Simulation summary

Sc2InN [P63/mmc, hexagonal] by DFT-r2SCAN → bulk modulus 108 GPa
FeCo2NiSe6 [R3], Cd substituting for Co (site 1 of 2), 1 in 6 by PBEsol+DMFT → largest lasting moment of a d shell in the paramagnet 1.232 μB, largest instantaneous moment of a d shell 2.096 μB
Sr2CuO2Cl [R-3m, rhombohedral], calculated at 300 K by DFT-r2SCAN → frequency below which heat is carried (50%) 64 cm-1, frequency below which heat is carried (90%) 143 cm-1
BaCaAg2Sn2 [Imm2, orthorhombic], (100) in-plane biaxial strain of -0.75% by MACE-MPA-0 (machine-learned potential) (remark: without LO-TO splitting) → highest zone-center phonon 131 cm⁻¹